| crystal | space group | theory | remark | result |
|---|---|---|---|---|
| triclinic C₇H₈O₃ | P1̄, #2 | r2SCAN+rVV10 shifted to the HSE06 gap | - | long-wavelength refractive index 1.75; high-frequency dielectric constant 3.06; index of refraction at 589 nm 1.80; Δn (long-wavelength limit) 0.446; refractive-index anisotropy at 589 nm 0.523; V_d 19 |
| tetragonal Al₃Ni₂Mn | P4/mmm, #123 | DFT (PBEsol) | not the ground state; without LO-TO splitting | top zone-centre optical mode 359 cm^-1 |